Crystal; Symmetry; Theory; Result
KLuTe2; R-3m; r2SCAN-L; volume of the conventional unit cell (hexagonal axes, 12 atoms) 411.0 Å³
columbite-type magnesium metavanadate; -; r2SCAN; "unit-cell volume 362.2 Å³; number of formula units Z 4"
HfZrTi4N6; C2/m; PBEsol; "volume of the conventional unit cell (24 atoms) 243.3 Å³; volume per atom 10.14 Å³"
magnesium dioxide; Pa-3; r2SCAN; unit-cell volume (12 atoms) 113.0 Å³